Simulation summary

With PET-OMAD-S (machine-learned potential), we obtain for ScZr2Mg (space group I-4m2, tetragonal) a C44 of 49.79 GPa, a VRH Poisson's ratio of 0.285, a polycrystalline longitudinal sound velocity of 5.096 km/s, a polycrystalline shear wave velocity of 2.792 km/s and a ΘD (elastic) of 331.4 K.

Calculations on HfMoTe5 (space group Pmn21) (no spin) with r2SCAN+rVV10 yield an average volume per atom of 28.2 Å³ per atom.

Calculations on C15 ZrV2 with DFT (LDA) yield a ΔEf of 0.04 eV per atom.

Calculations on a Ti(Ta) center in calcium pyrotantalate (Ca2Ta2O7) (space group C2/m, monoclinic) with r2SCAN with HSE06 band edges (remark: further charges may be stable) yield a ZPL energy for electron capture by the 0 charge state of 4.95 eV, a Franck–Condon relaxation energy on electron trapping by the 0 charge state of 1.03 eV, a mean phonon energy of the q → q − 1 electron-capture transition with q = 0 of 65 meV, a lower limit of the Huang-Rhys parameter for electron capture at q = 0 of 15.9, a classical ΔEb for nonradiative electron capture at charge 0 of 3.76 eV and a free-to-bound emission peak (radiative electron capture, initial q = 0) of 3.93 eV.

With r2SCAN+U+rVV10, we obtain for InTiVBr6 (space group C2) a magnetisation μ0M of 0.17 T.

Calculations on Cr and Sc on each other's sites in Sc2Cr4Si5 (space group Ibam) (charge: 0) with DFT (r2SCAN) yield a swap energy ΔE_swap for two nearby atoms of 1.54 eV.

Calculations on a Vac(Ag) center in Ag2TeS3 (space group Cc, monoclinic) (Wyckoff position 4a (0.0, 0.28, 0.46)) with hybrid DFT (HSE06) (remark: further charges may be stable) yield an ε(+1/−1) − Ev of 0.16 eV and an Ec − ε(+1/−1) of 2.11 eV.

With DFT (r2SCAN), we obtain for SrZnOSe (space group P63mc) a static dielectric constant κ of 10.4.